1. tetragonal Fe4 Ti5 V1 (P4/mmm, No. 123): r²SCAN unit cell volume (Z = 1) 132.9 Å³
2. monoclinic Hf5 O14 Pb2 Zr1 (Pm, No. 6): SevenNet-l3i5+D3(BJ) (machine-learned potential) cell volume V 322.2 Å³, number of formula units Z 1, volume per atom 14.65 Å³